Calculated properties

* Sr4Ca9Cd4O17 (space group P4/mmm), ion: Cu, by: interstitial, directions: 1: r2SCAN (on a learned potential's structures, which DFT didn't relax again where its forces were small, with any size correction from that potential's own relaxations) interstitial Cu migration barrier along the lowest-energy path 3.25 eV
* W2BaO6 (space group C2/m), ion: Cu, by: interstitial, directions: 1: r2SCAN (on a learned potential's structures, which DFT didn't relax again where its forces were small, with any size correction from that potential's own relaxations) (remark: here with no correction for the supercell's size) interstitial Cu migration barrier along the lowest-energy path 0.372 eV